Computed values

When NaEu(C2O4)(SO3)·3H2O [#2] is calculated with r²SCAN+rVV10, the hole effective mass at 14° from the normal to the ab plane is 40 mₑ.

We ran r²SCAN+rVV10 on Ca4HfSi4O14·5H2O [#1] and found that its total magnetic moment per atom is 0.00 μB per atom.

We ran r²SCAN+rVV10 with HSE06 band edges on Fm-3m SrS (100) contacted by Im-3m Cr (100) (remark: this method failed a lab check: a barrier's change between two metals on one substrate) and found that its barrier height ΦBn is 0.531 eV and its barrier height ΦBp is 2.89 eV.

When Ga5AlN2As4 [#156] is calculated with SCAN0 (remark: doubtful: the k-mesh, or the interpolation on it, may be too coarse), the calculated band gap Eg is 0.47 eV.

When RePCl9 [#2] is calculated with r²SCAN+rVV10, the elastic stiffness constant C44 is 7.5 GPa, the elastic stiffness constant C55 is 8.2 GPa, the elastic stiffness constant C66 is 10.2 GPa, the elastic stiffness constant C14 is 0.8 GPa, the elastic stiffness constant C15 is -1.2 GPa and the elastic stiffness constant C16 is -2.8 GPa.

When interstitial O in ScVO4 [Cmcm] is calculated with DFT-HSE06, the (+2/+1) defect level above the top of the valence band is 0.39 eV, the (+2/+1) defect level below the bottom of the conduction band is 4.24 eV, the (+1/0) defect level above the top of the valence band is 1.92 eV, the (+1/0) defect level below the bottom of the conduction band is 2.71 eV, the (0/-2) defect level above the top of the valence band is 3.11 eV and the (0/-2) defect level below the bottom of the conduction band is 1.52 eV.

When MgAl2Ti3O10 [#38] is calculated with r²SCAN, of the electrons alone, at long wavelengths, the refractive index anisotropy (Δn) is 0.111 and the refractive index n is 2.065.

When TaMnFeGe [#216] is calculated with DFT-r2SCAN, the powder SHG coefficient is 13.5 pm/V, the d_max for E(2ω) ∥ E(ω) is 18.4 pm/V, the refractive index n is 5.278 and the Miller's ratio is 0.001 pm/V.

When a dilute Pd dopant in Ti6Sn2O [#164] is calculated with DFT-r2SCAN (remark: it replaces Sn), the heat of solution ΔH_sol at the solubility limit is 0.62 eV and the relaxation volume ΔV_rel is -6.1 Å³ per solute atom.

We ran rigid-ion Morse (force field) on Al2TiO5 [#58] (at a pressure of 10 GPa) and found that its V/N is 11.0 A^3/atom.

We ran DFT-r2SCAN on delafossite CuRhO2 [#166] and found that its shear modulus is 48.7 GPa, its elastic modulus is 134 GPa, its Poisson's ratio ν is 0.38, its density ρ is 7.04 g/cc, its bulk modulus B is 173 GPa and its universal anisotropy index A^U is 1.8.

We ran DFT-r2SCAN on beta-LaSc3(BO3)4 [#155] and found that its E_above_hull is 0.0 meV per atom, its cohesive energy (E_coh) is 7.04 eV per atom and its density ρ is 3.80 g/cc. Experimentally, LaSc3(BO3)4 (monoclinic, C2/c) has a density of 3.8 g/cm³ (single crystal, undoped).

When Sc5As3 [Pnma] is calculated with DFT-r2SCAN, the mean Bader basin volume V_Bader of Sc is 12.9 Å3 and the mean Bader basin volume V_Bader of As is 30.8 Å3.

We ran r²SCAN+rVV10 on the Pbcm CaNb2O4 (010)/P-3m1 TiS2 (0001) interface and found that its W_sep is 1.42 J m-2, its shortest interatomic distance across the interface is 2.72 angstrom and its interfacial dipole shift is -3.51 eV.

We ran HSE06 + spin-orbit coupling on YSbSe3 [#11] and found that its intrinsic Seebeck coefficient at 600 K is -178 μV/K and its intrinsic Seebeck coefficient at 900 K is -161 μV/K.

We ran rVV10 on W2MoS5Te [#8] (remark: doubtful) and found that its electron effective mass is 0.71 mₑ.